First-principles data

## SrTaNO₂ in Ima2
LDA results
remark: doubtful: it includes the strain energy of another functional's geometry
formation energy from the elements: -2.80 eV per atom

## HfTa₃Si₂ in Fmm2
r2SCAN results
N(E) within ~0.2 eV of E_F: 0.533 states/eV per atom
directionally averaged bare plasma frequency: 3.878 eV
⟨ρλ⟩ (orientational average): 14.76 10⁻¹⁶ Ω m²